Within rev-vdW-DF2, galena (PbS) is found to have a conventional cell volume (8 atoms) of 211.8 Å³.

Within DFT-r2SCAN, tetragonal HfSeZr (#129) is found to have a conventional cell volume (Z = 2) of 126.0 Å³.

orthorhombic BaCuNpS3 (#63) was studied in DFT-r2SCAN, where its conventional cell volume equals 581.0 Å³, its number of formula units Z equals 4 and its volume per atom equals 24.21 Å³.

Within DFT-HSE06, orthorhombic Hf3Mg3NiPd5 (#35) is found to have a conventional cell volume of 413.7 Å³ and a number of formula units Z of 2.

monoclinic O4WZn was studied in revPBE+D3, where its conventional cell volume (Z = 2) equals 134.0 Å³.

NdNi4In (F-43m) was studied in AM05+U, where its conventional cell volume (24 atoms) equals 347.3 Å³.

tetragonal BrCl2MnTl (#123) was studied in r2SCAN+U+rVV10, where its conventional cell volume equals 131.5 Å³ and its number of atoms in the cell equals 5.

Pd2BeB (Amm2) was studied in DFT-PBEsol, where its conventional cell volume (8 atoms) equals 83.84 Å³ and its volume per atom equals 10.48 Å³.

Within MACE-MPA-0 (machine-learned potential), Co3Ni2Cu2 (C2/m) is found to have a conventional cell volume of 157.4 Å³ and a number of atoms in the cell of 14.

Pd2AuBi (Fm-3m) was studied in vdW-DF-cx, where its conventional cell volume equals 290.7 Å³ and its number of atoms in the cell equals 16.

Within DFT-PBEsol, rhombohedral KLiO6Ta2 (#146) is found to have a conventional cell volume (hexagonal axes, 30 atoms) of 369.6 Å³.

beta-ErH2 (Fm-3m) was studied in DFT-r2SCAN, where its conventional cell volume (12 atoms) equals 132.7 Å³ and its volume per atom equals 11.06 Å³.

monoclinic As2Te3 (#11) was studied in HSE06+D3, where its conventional cell volume (40 atoms) equals 1042 Å³.

Within PET-OMat-S (machine-learned potential), orthorhombic Al6CoIr5 (#65) is found to have a conventional cell volume (Z = 2) of 321.5 Å³.

Within r2SCAN+rVV10, KNH2 (P21/m) is found to have a conventional cell volume (8 atoms) of 101.5 Å³.

Within DFT-r2SCAN, ZrTiAg (I4mm) is found to have a conventional cell volume (6 atoms) of 114.9 Å³.

tetragonal H4MgSc (#123) was studied in r2SCAN+rVV10, where its conventional cell volume (Z = 1) equals 52.80 Å³.

hexagonal Ge3Pd2 (#194) was studied in rMS-RPBEl, where its conventional cell volume (10 atoms) equals 174.8 Å³ and its volume per atom equals 17.48 Å³.

tetragonal Ba3Cu2O5S2Sc2 (#139) was studied in HISS, where its conventional cell volume (Z = 2) equals 463.8 Å³.

tetragonal B4LaMo4 (#86) was studied in DFT-r2SCAN, where its conventional cell volume equals 249.1 Å³ and its number of formula units Z equals 2.

Within DFT-r2SCAN, orthorhombic Ge4HfTa4Ti2Zr (#38) is found to have a conventional cell volume of 426.8 Å³ and a number of atoms in the cell of 24.

Within DFT-PBE, Hf2Al (I4/mcm) is found to have a conventional cell volume of 244.8 Å³ and a number of atoms in the cell of 12.

Within DFT-r2SCAN, tetragonal Ce2O8PaY (#119) is found to have a conventional cell volume of 315.1 Å³ and a number of atoms in the cell of 24.

monoclinic AlGeTc (#12) was studied in DFT-r2SCAN, where its conventional cell volume (Z = 4) equals 170.5 Å³ and its volume per atom equals 14.21 Å³.